DFT results

compound & symmetry & case & functional & remark & result \\
\hline
ordered Sr$_{0.5}$Ca$_{0.5}$N$_2$ & C2 & uniaxial strain ∥ [010]: -1% & HSE06 hybrid DFT & - & lowest ω$_{opt}$(Γ) (< 0 if imaginary) 129.1 cm^-1 \\
Pd$_5$Cu$_2$Te & I4/mmm & - & r2SCAN meta-GGA & - & formation energy per atom -0.14 eV per atom \\
NiCuAuZn & Pmmm & - & r2SCAN meta-GGA & - & ε$_2$^inter(3 eV) 11; ε$_2$^inter(5 eV) 6.0 \\
Sc2TeSe2 & Immm & - & HSE06 + spin-orbit coupling & - & Seebeck coefficient along a at zero doping and T = 600 K 594 uV/K; Seebeck coefficient along a at zero doping and T = 900 K 315 uV/K; intrinsic S$_{bb}$(900 K) -174 uV/K; undoped c-axis Seebeck coefficient at 600 K 56 uV/K; undoped c-axis Seebeck coefficient at 900 K 73 uV/K \\
film of I4/mmm Pa(101) on C2/c Bi$_2$Ti$_4$O$_{11}$(100) & - & - & r²SCAN+rVV10 & this method failed a lab check: work of separation & separation work 2.75 J/m2 \\
jimboite (manganese orthoborate) & - & - & r²SCAN+U & - & bulk modulus B$_0$ 133 GPa \\
Mg2WIr5B2 & P4/mbm & - & r2SCAN meta-GGA & - & reflectance at 450 nm 48 %; reflectance at 550 nm 46 %; reflectance at 633 nm 49 %; reflectance at 650 nm 49 % \\
Rb2Nd2ZrSe6 & C2/m & - & r²SCAN+rVV10 & 4f levels left out & energy above hull (E$_{hull}$) 21 meV atom⁻¹; density 4.71 g/cm3 \\
BaCaNb4O12 & P4/mmm & - & r2SCAN meta-GGA & - & main component V$_{zz}$ of the EFG tensor at Ba 2.38 ×10²¹ V/m²; asymmetry parameter η of the Ba EFG tensor 0.06; Ba quadrupolar coupling magnitude 13.6 MHz; maximum barium nuclear quadrupole resonance (NQR) frequency 6.80 MHz; main component V$_{zz}$ of the EFG tensor at Ca -0.39 ×10²¹ V/m²; asymmetry parameter η of the Ca EFG tensor 0.09 \\
Ca5Cu & Pmma & - & r2SCAN meta-GGA & - & shortest Ca–Cu distance 3.05 Å; first-neighbor distance r(Ca–Ca) 3.49 Å \\
Y$_2$Ru$_4$IrB$_4$ & Fmmm & - & r2SCAN meta-GGA & - & C44 78.0 GPa; C55 98.9 GPa; C66 80.0 GPa \\
MnZn$_{15}$Ge$_{16}$As$_{24}$P$_8$ & P1 & - & r2SCAN meta-GGA & - & bulk modulus B$_0$ 73 GPa \\
LaMn$_{12}$C$_6$ & R$\bar{3}$m & - & r2SCAN meta-GGA & - & net magnetization 0.28 T; electron spin polarisation at ε$_F$ 11 % \\
AgAlSnSe$_4$ & I$\bar{4}$ & neutral Se vacancy defect (v$_{\mathrm{Se}}$), in the selenium-rich limit & r2SCAN meta-GGA & - & formation enthalpy 2.02 eV \\
ZnBi2Te & R3m & on the lattice of ZnSb2Te & PBEsol+D3 & - & C$_{44}$ 7.56 GPa; Voigt-Reuss-Hill Poisson ratio ν$_{VRH}$ 0.414 \\
CeGaSbO$_6$ & P312 & temperature: 300, grain: 20, mass of: Ce, mass: 40.0 & Boltzmann equation in r²SCAN, with Ce's mass set to 40 & - & directionally averaged κ$_L$ at 300 K from the r2SCAN phonon BTE with one element's mass altered 10.95 W/m-K; maximum directional κ$_L$ at 300 K from the r2SCAN phonon Boltzmann transport equation with one element's mass modified 11.58 W/m-K; κ$_{lat}$ along the lowest-conductivity axis (T = 300 K, BTE, r²SCAN, mass of one atomic species changed) 9.69 W/m-K; κ$_{lat}$ anisotropy ratio (max/min) at 300 K from the r2SCAN phonon BTE with mass substitution on a single element 1.19; direction-averaged κ$_L$ at 300 K without isotope scattering (r2SCAN phonon BTE, modified atomic mass for one element) 11.00 W/m-K; r²SCAN BTE mode-averaged phonon linewidth normalized by frequency at 300 K with mass substitution on one element 1.57 % \\
La2Pt4GaAl & P-3m1 & - & r2SCAN meta-GGA & - & ε$_2$^inter(3 eV) 12; ε$_2$^inter(5 eV) 6.9 \\
Ba$_5$LaSe$_6$ & C2/m & - & r²SCAN+rVV10 & - & density of electronic states at ε$_F$ 0.24 per eV per atom \\
Ta19C20 & I4/m & (120) surface, slab: large & BEEF-vdW, on RPBE's structures & - & O adsorption energy (BEEF-vdW) -0.56 eV \\
MgAgAs-type TiPtGe & - & substitutional N on the Ge site (N$_{\mathrm{Ge}}$) & r²SCAN with HSE06 band edges & - & trap level E$_t$ − E$_v$ (-3/-2) 0.95 eV; trap depth E$_c$ − E$_t$ (-3/-2) 0.68 eV \\
In4PAsSb2 & I-42m & - & r2SCAN meta-GGA & - & formation energy per atom -0.28 eV per atom \\
NaMgPSO3·9H2O & P21 & - & r²SCAN+rVV10 & - & C46 0.5 GPa \\
EuThF$_6$ & Cmme & - & r2SCAN meta-GGA & - & 5f-projected electron count per Th site in the occupied bands 0.6; centre of gravity of the occupied Th 5f states with respect to the top of the valence band -7.80 eV; 2p-projected electron count per F site in the occupied bands 5.5; centre of gravity of the occupied F 2p states with respect to the top of the valence band -7.75 eV \\
Heusler MnCo$_2$Si & Fm$\bar{3}$m & substitutional Ge on the Co site (Ge$_{\mathrm{Co}}$), 1 out of 16 & r2SCAN meta-GGA & - & lattice parameter a 5.625 Å; avg. dopant–NN distance (8 neighbors) 2.517 Å; per-atom volume change ΔV/V$_0$ 2.228 % \\